DFT results

## ZrSnS₄ [P2/m]
DFT (LDA) results
conventional cell volume (Z = 1): 127.5 Å³

## monoclinic Cu2SiS3 [Cc]
DFT-r2SCAN results
conventional cell volume (Z = 4): 418.1 Å³

## MgPt₃Al₅ [Imm2]
DFT-r2SCAN results
conventional cell volume: 315.5 Å³
number of formula units Z: 2

## LuNiC₂ [Amm2]
r²SCAN+rVV10 results
conventional cell volume (Z = 2): 90.48 Å³

## CaCo₂SnO₆ [R32]
DFT-PBEsol results
conventional cell volume (hexagonal axes, 30 atoms): 293.9 Å³

## LaScNb₂O₈ [Cm]
DFT-PBEsol results
conventional cell volume (24 atoms): 318.3 Å³
volume per atom: 13.26 Å³

## ReMoO₆ [P4mm]
PET-OMAD-S (machine-learned potential) results
conventional cell volume (Z = 1): 107.1 Å³

## wurtzite HgTe [P6₃mc]
CHGNet 0.3.0 (machine-learned potential) results
conventional cell volume (Z = 2): 147.6 Å³

## Cu₃Pb₃Se₅Te [P3m1]
DFT-PBEsol results
conventional cell volume: 265.4 Å³
number of formula units Z: 1

## Rb₅Ce₂GdS₈ [Cm]
r²SCAN+rVV10 results
conventional cell volume: 2820 Å³
number of formula units Z: 6
volume per atom: 29.37 Å³

## ScIrS₃ [P2₁/m]
r²SCAN+rVV10 results
conventional cell volume: 368.0 Å³
number of atoms in the cell: 20

## ZrSnTe [P4/nmm]
vdW-DF3-opt2 results
conventional cell volume (6 atoms): 145.3 Å³

## ZrWO₅ [I4mm]
DFT-PBE results
conventional cell volume: 275.5 Å³
number of formula units Z: 2
volume per atom: 19.68 Å³

## LiYVO4 [P-421m]
r²SCAN+U results
conventional cell volume: 309.7 Å³
number of atoms in the cell: 28
volume per atom: 11.06 Å³

## Sn₂GeSi₅ [Pm]
GFN1-xTB (tight binding) results
conventional cell volume: 195.7 Å³
number of formula units Z: 1
volume per atom: 24.47 Å³

## Zr₂RuPd [Fm3̄m]
DFT-HSE06 results
conventional cell volume (Z = 4): 285.3 Å³

## ScZrNi₄Ga₂ [P6̄m2]
MACE-MPA-0 (machine-learned potential) results
conventional cell volume: 117.5 Å³
number of atoms in the cell: 8
volume per atom: 14.69 Å³

## Zr₂Co₃Ge₄ [Cmce]
DFT-r2SCAN results
conventional cell volume: 521.3 Å³
number of formula units Z: 4
volume per atom: 14.48 Å³

## GdB₆ [Pm3̄m]
revPBE+D3 results
conventional cell volume (7 atoms): 67.41 Å³

## In₆S₇ [P2₁/m]
BEEF-vdW results
conventional cell volume (Z = 2): 641.4 Å³

## Hf₆PtAs₂ [P6̄2m]
DFT-r2SCAN results
conventional cell volume: 175.0 Å³
number of formula units Z: 1
volume per atom: 19.45 Å³

## BeCHF₂ [P3̄m1]
r²SCAN+rVV10 results
conventional cell volume: 405.2 Å³
number of formula units Z: 8

## PtGe [P63/mmc]
DFT-PBEsol results
conventional cell volume: 67.75 Å³
number of formula units Z: 2
volume per atom: 16.94 Å³

## In₅AlN₃As₃ [P3m1]
DFT-PBEsol results
conventional cell volume (Z = 1): 244.3 Å³
volume per atom: 20.36 Å³